ScSb₂Se₂S₂Br (space group C2/m, #12) by optB88-vdW (remark: doubtful: it includes the strain energy of another functional's geometry) → alloy formation enthalpy from the C2/m parent compounds ScSb₂S₄Br and ScSb₂Se₄Br -15.31 meV atom⁻¹